## carbon dioxide-V
HSE06 hybrid DFT results
magnetic moment: 0.0 μB per atom

## CdO₂Tl₂ (P-3m1)
HSE06 hybrid DFT results
magnetic moment: 0.0 μB per atom

## molybdenum sesquioxide (Mo₂O₃) (Immm)
r2SCAN+U results
magnetic moment: 0.0 μB per atom

## BiCuYb (P6₃mc)
r2SCAN meta-GGA results
magnetic moment: 0.0 μB per atom